rhombohedral Au3SbS3 (space group R3c, No. 161), vacancy on the Au sublattice, in the growth that favours it most; r²SCAN with HSE06 band edges; E_form (E_F at midgap): 0.48 eV